Calculated properties

- MnTiF6 [R-3]: r2SCAN+U total spin moment 0.00 μB per formula unit
- Rb2Mn3F12 [C2/m]: GGA-PBE net magnetic moment 11.00 μB/formula unit
- Al6Tc [Cmcm, No. 63]: r2SCAN meta-GGA net moment 0.00 μB per formula unit
- Cu3NaS2 [Cmme, No. 67]: HSE06 hybrid DFT net magnetic moment per formula unit 0.00 μB
- CaF6Sn [Fm-3m, No. 225]: r2SCAN+U magnetic moment 0.00 μB per formula unit
- Mg31P32Ru32Sr [Cm, No. 8]: r2SCAN meta-GGA magnetic moment per formula unit 0.00 μB
- Al2La2O12SiSrY2 [I41/acd, No. 142]: HSE06 hybrid DFT total spin moment 0.00 μB/formula unit
- FeMn2Zn [F-43m, No. 216]: DFT-LDA (remark: another spin order may be lower) magnetic moment 6.22 μB per formula unit
- CoGe2MgO6 [C2/c, No. 15]: r2SCAN meta-GGA (remark: other calculations of this phase find no net moment) magnetic moment 3.0 μB per formula unit
- Ni13Ir8Si2B6 [Fm-3m]: r2SCAN meta-GGA net moment 4.62 μB/formula unit
- Mn2Co2Ni2SnGe [Amm2]: r2SCAN meta-GGA net moment 11.06 μB/formula unit
- AgBa3Cu [C2/m, No. 12]: r2SCAN+rVV10 net moment per formula unit 0.27 μB
- CoRu7 [P-6m2, No. 187]: r2SCAN meta-GGA magnetic moment per formula unit 0.00 μB
- RbFe2I8 [C2/m]: r2SCAN+U+rVV10 net moment 0.00 μB per formula unit
- B13CLiMg [Ima2, No. 46]: r2SCAN meta-GGA total spin moment 0.00 μB/formula unit
- Cd4BeTe5 [I-4]: vdW-DF3-opt2 magnetic moment 0.00 μB/formula unit
- Rh4Co [C2/m]: PBEsol+SOC (remark: another spin order may be lower) total spin moment 1.84 μB/formula unit
- Br7Na3Pu [Cm, No. 8]: r2SCAN+U magnetic moment 0.00 μB per formula unit
- Ag8CaNa3 [R3m, No. 160]: r2SCAN meta-GGA net magnetic moment 0.00 μB/formula unit
- BiO3Y [R-3, No. 148]: r2SCAN+D4 magnetic moment per formula unit 0.00 μB
- Hf3Mn [Immm, No. 71]: r2SCAN meta-GGA net moment 0.00 μB per formula unit
- Al2CeLaO6 [P4/mmm, No. 123]: r2SCAN+U magnetic moment per formula unit 1.0 μB
- HfZrSeS5 [Pm]: r2SCAN+rVV10 total magnetic moment 0.00 μB per formula unit
- B4FeNd [Pbam, No. 55]: r2SCAN meta-GGA (remark: 4f moments left out) magnetic moment 1.69 μB/formula unit
- ZrTiTe4 [P2/m]: optB86b-vdW magnetic moment 0.00 μB per formula unit
- O3TiV [R3c, No. 161]: DFT-LDA (remark: not the ground state) total magnetic moment 1.20 μB per formula unit
- NaCl-type neptunium monophosphide: DFT-LDA net magnetic moment per formula unit 3.47 μB
- Br7Ce3Cl [P3m1, No. 156]: r2SCAN+rVV10 magnetic moment 4.00 μB per formula unit
- D03 Fe3Ga: GGA-PBEsol total spin moment per formula unit 5.90 μB
- CoMnO6Y2 [P21/c, No. 14]: r2SCAN+rVV10 (remark: other calculations of this phase find no net moment) total magnetic moment per formula unit 6.0 μB
- K2MgCl2F2 [I4/mmm]: r2SCAN meta-GGA total spin moment 0.00 μB/formula unit
- CuGaLa2 [Pmmn, No. 59]: r2SCAN meta-GGA total magnetic moment 0.00 μB per formula unit